{"formula": "trigonal Nb2SrO6", "sg": "P-31m", "case": "strontium 3d core state, reference: strontium, in space group 225", "xc": "DFT (r2SCAN)", "E_B referred to the valence-band maximum (VBM) [eV]": 130.83, "BE shift [eV]": -3.37, "initial-state term of the binding energy shift ΔE_B [eV]": -5.25, "screening contribution to the core-level shift [eV]": 1.88}
{"formula": "galena (PbS)", "sg": "Fm-3m", "case": "Pb 4f7/2 core level", "xc": "hybrid DFT (HSE06)", "E_B referred to the valence-band maximum (VBM) [eV]": 136.09}